Calculated properties

We ran PBE on beta-Fe2O5P and found that its net magnetisation per formula unit is 0.00 Bohr magnetons.
We ran r2SCAN+rVV10 on trigonal TiMoS3Te (P3m1) (remark: another spin order may be lower) and found that its net magnetisation per formula unit is 0.69 Bohr magnetons.
When orthorhombic HfCs2O3 (Cmcm) is calculated with r2SCAN, the net magnetisation per formula unit is 0.00 Bohr magnetons.
When tetragonal Ni2HfB2C (I4/mmm) is calculated with r2SCAN, the net magnetisation per formula unit is 0.00 Bohr magnetons.
We ran PBE on hexagonal MnSb (P63/mmc) and found that its net magnetisation per formula unit is 2.98 Bohr magnetons.
We ran r2SCAN on tetragonal SnPtNi5Te2 (I4mm) (remark: the magnetic order is undecided) and found that its net magnetisation per formula unit is 0.00 Bohr magnetons.
We ran PBEsol on tetragonal MoTi4C5 (I4/m) and found that its net magnetisation per formula unit is 0.00 Bohr magnetons.
We ran LDA on tetragonal Ni5Cr (P4/mmm) (remark: another spin order may be lower) and found that its net magnetisation per formula unit is 1.91 Bohr magnetons.
When orthorhombic ReMnBr6 (Pnnm) is calculated with r2SCAN+U (remark: the magnetic order is undecided), the net magnetisation per formula unit is 0.00 Bohr magnetons.
We ran r2SCAN on cubic ZrCo2Ge (Fm-3m) and found that its net magnetisation per formula unit is 2.0 Bohr magnetons.
We ran r2SCAN on hexagonal Zn2Ni3Sr (P6/mmm) and found that its net magnetisation per formula unit is 0.00 Bohr magnetons.
When triclinic Hf9C4N6 (P-1) is calculated with r2SCAN, the net magnetisation per formula unit is 0.00 Bohr magnetons.
When triclinic CrCo6O8 (P-1) is calculated with PBE+U (remark: another spin order may be lower), the net magnetisation per formula unit is 20.00 Bohr magnetons.
We ran LDA on rhombohedral Sc2YTiO6 (R32) (remark: another spin order may be lower) and found that its net magnetisation per formula unit is 1.0 Bohr magnetons.
We ran r2SCAN on TiVMoB2 (Pmc21) and found that its net magnetisation per formula unit is 0.00 Bohr magnetons.
We ran r2SCAN on trigonal OsRuBaO6 (P312) and found that its net magnetisation per formula unit is 0.00 Bohr magnetons.
We ran r2SCAN+U on tetragonal TiCa2F6 (I4/mmm) (remark: the magnetic order is undecided) and found that its net magnetisation per formula unit is 2.00 Bohr magnetons.
When cubic RhRb2Cs (Fm-3m) is calculated with r2SCAN, the net magnetisation per formula unit is 0.00 Bohr magnetons.
When monoclinic SnCeK2Se4 (P2/m) is calculated with r2SCAN+rVV10, the net magnetisation per formula unit is 0.00 Bohr magnetons.
When triclinic PtCuO3 (P-1) is calculated with r2SCAN+U, the net magnetisation per formula unit is 0.00 Bohr magnetons.
When orthorhombic Cu2Ba3LiSe3F3 (Pmmn) is calculated with HSE06, the net magnetisation per formula unit is 0.00 Bohr magnetons.
We ran r2SCAN on triclinic TaMg2O4 (P1) and found that its net magnetisation per formula unit is 0.00 Bohr magnetons.
When tetragonal Au9MnNb2 (P4/mmm) is calculated with optPBE-vdW (remark: another spin order may be lower), the net magnetisation per formula unit is 4.37 Bohr magnetons.
When monoclinic Mn2TiS6 (C2/m) is calculated with LDA (remark: other calculations of this phase find no net moment), the net magnetisation per formula unit is 5.57 Bohr magnetons.
When tetragonal MnCuSb (I-4m2) is calculated with vdW-DF-cx, the net magnetisation per formula unit is 0.00 Bohr magnetons.
We ran r2SCAN on tetragonal Co4Fe2SiAs (P4/mmm) and found that its net magnetisation per formula unit is 12.83 Bohr magnetons.
We ran AM05 on HfMnIr2 (Fm-3m) and found that its net magnetisation per formula unit is 4.85 Bohr magnetons.
When CdCl2-type FeCl2 is calculated with HSE06 (remark: in its own antiferromagnetic order), the net magnetisation per formula unit is 0.00 Bohr magnetons.
When CsCu3Se3 (Pm-3n) is calculated with r2SCAN, the net magnetisation per formula unit is 0.00 Bohr magnetons.
We ran r2SCAN+U on tetragonal La2CoO4 (I4/mmm) and found that its net magnetisation per formula unit is 0.00 Bohr magnetons.
When monoclinic AuCoSc4 (C2/c) is calculated with r2SCAN, the net magnetisation per formula unit is 0.00 Bohr magnetons.
When La2CeO5 (R-3m) is calculated with r2SCAN, the net magnetisation per formula unit is 0.00 Bohr magnetons.